DFT results

HgZn2Se3 in Cc; HSE06 with spin-orbit coupling where it matters, at 300 K; HSE06 density-of-states hole mass mdh 0.74 m0
CdSiN2 in Pna21, carriers: holes; HSE06 with spin-orbit coupling where it matters, at 300 K; HSE06 density-of-states hole mass mdh 2.05 m0